Calculated properties

r²SCAN+U+rVV10 gives KCdCrCl6 [P-31c] an avg. Bader charge (K) of 0.87 e, an avg. Bader charge (Cd) of 1.23 e, an avg. Bader charge (Cr) of 1.68 e and an avg. Bader charge (Cl) of -0.63 e.
r2SCAN predicts that monoclinic Ag6SF5 [#12] has a net magnetization of 0.00 Bohr magnetons per atom.
HSE06 with r²SCAN's spin-orbit shift gives ZrNCl on BiI3 a theoretical band gap Eg of BiI3 of 2.16 eV and a theoretical band gap Eg of ZrNCl of 2.88 eV.
r²SCAN+rVV10 predicts that 1L-GaTe on an IrTe2 electrode has a height of the monolayer above the substrate surface of 3.495 Å, a contact work function of 5.105 eV and a vacuum level shift on adding the 2D layer of -0.523 eV.